Simulation summary

HgMgRb2F6 in Fm-3m by r²SCAN => Poisson's ratio (Hill average) 0.328, longitudinal speed of sound in a polycrystal 4.422 km/s, transverse speed of sound in a polycrystal 2.240 km/s, elastic Debye temperature 298.5 K